First-principles data

When Sc$_2$Se$_3$ (scandium sesquiselenide) in R-3m (at 600 K) is calculated with r2SCAN+rVV10, the 100 × F$_{cubic}$/F$_{harmonic}$ at classical thermal displacements is 28, the percentage of the inverse lifetime of heat-carrying phonons due to four-phonon collisions is 11 and the coherences' conductivity κ$_C$ as a percentage of total lattice thermal conductivity is 5.
We ran r²SCAN on KY(SO$_4$)$_2$ (potassium yttrium double sulfate) in R-3 and found that its electron DOS effective mass is 16 m0, its electron effective density of states (Nc) at 300 K is 1.6e+21 per cm³, its ΔE to next CB is 0.10 eV, its hole mass is 5.4 m0, its hole density-of-states effective mass is 10 m0 and its effective density of states at the valence band edge at 300 K is 8e+20 per cm³.
When GaMnNb in I4mm is calculated with MACE-MPA-0 (machine-learned potential), the Voigt–Reuss–Hill shear modulus is 45.61 GPa, the VRH Young's modulus is 122.9 GPa, the elastic stiffness constant C$_{11}$ is 182.2 GPa, the elastic stiffness constant C$_{12}$ is 124.4 GPa, the elastic stiffness constant C$_{13}$ is 118.0 GPa and the elastic stiffness constant C$_{33}$ is 140.9 GPa.
We ran GGA-PBEsol on TiZr$_4$NbN$_6$ in P4mm and found that its ΔE$_f$ is -1.78 eV per atom.
When Ca$_2$Ba$_2$O$_2$SeTe in P3m1 is calculated with r2SCAN+D3(BJ), the min. optical phonon freq. at Γ (imag. as negative) is 50.05 1/cm, the average electronic part of the relative permittivity is 4.088, the long-wavelength index of refraction (isotropic average) is 2.022 and the optical anisotropy Δn (n$_e$ − n$_o$) is -0.020.
We ran r2SCAN+rVV10 on C$_{19}$H$_{11}$NO$_3$ in P-1 and found that its effective electron mass at 11° to the [10−1] direction is 2.8 m0, its m$_e$* at 20° from the (010) plane normal is 6.5 m0 and its effective electron mass at 26° to the [110] direction is 8.5 m0.
When CdSe (10-10) with an Au overlayer is calculated with r²SCAN, the interfacial energy is 0.525 J m⁻².
When SnFeMgF$_6$ in C2 is calculated with r2SCAN+U, the nearest-neighbour Fe–F distance is 1.98 angstrom, the nearest-neighbour Mg–F distance is 1.98 angstrom and the nearest-neighbour Sn–F distance is 2.28 angstrom.
We ran HSE on Hg$_2$SeO$_2$F$_2$ in P2/c and found that its computed minimum direct energy gap is 4.36 eV, its computed E$_g$^SOC is 4.36 eV and its computed E$_g$^dir (with SOC) is 4.38 eV.
When CrGaS$_3$ in C2/c is calculated with r²SCAN, the maximum phonon frequency is 416 1/cm, the highest zone-center longitudinal optical phonon frequency is 416 1/cm, the ⟨ω$_{ph}$⟩ is 243 1/cm, the Θ$_D$ from the first moment of the phonon DOS is 466 K, the largest phonon DOS gap is 0 1/cm and the zero-point energy (ZPE) is 45.2 meV/atom.
When EuGe2-type calcium disilicide is calculated with GGA-PBEsol, the electronic DOS in a window of about ±0.4 eV centered on the Fermi energy is 0.214 states/eV per atom, the Voigt–Reuss–Hill shear modulus is 35.35 GPa, the VRH Young's modulus is 89.44 GPa, the elastic stiffness constant C$_{11}$ is 144.6 GPa, the elastic stiffness constant C$_{12}$ is 59.71 GPa and the elastic stiffness constant C$_{13}$ is 35.94 GPa.
We ran r2SCAN+rVV10 on Cu$_2$RbBr$_3$ in Cmcm and found that its per-atom electron population of the occupied Rb(4p) states is 6.0, its VBM-referenced center of mass of the occupied Rb 4p partial DOS is -10.94 eV, its per-atom electron population of the occupied Cu(3d) states is 9.9, its VBM-referenced center of mass of the occupied Cu 3d partial DOS is -1.05 eV, its per-atom electron population of the occupied Br(4p) states is 5.6 and its VBM-referenced center of mass of the occupied Br 4p partial DOS is -3.57 eV.
We ran r²SCAN on Sm$_7$Li$_8$Ge$_{10}$ in Cmmm and found that its Sm 5d partial density of states at the Fermi level per eV per Sm atom is 0.24, its Ge 4s partial density of states at the Fermi level per eV per Ge atom is 0.007 and its Ge 4p partial density of states at the Fermi level per eV per Ge atom is 0.18.
When C$_{13}$H$_{15}$ClN$_2$O in P2$_1$ is calculated with r2SCAN+rVV10, the modulus of the chlorine nuclear quadrupole coupling e²Qq/h is 68.7 MHz and the max. NQR freq. (Cl) is 34.4 MHz.
We ran r²SCAN on NiCr$_3$B$_3$ in Cmcm and found that its largest sphere-integrated spin magnetisation is 1.41 Bohr magnetons.
When the Te$_\text{Bi}$ defect in kawazulite (Bi$_2$Te$_2$Se) (in the growth that favours it most) is calculated with r2SCAN+rVV10 with HSE06 band edges (remark: further charges may be stable), the formation energy at the VBM for charge state +1 is 0.09 eV, the formation energy at the VBM for charge state 0 is 0.80 eV and the formation energy at the VBM for charge state -1 is 1.56 eV.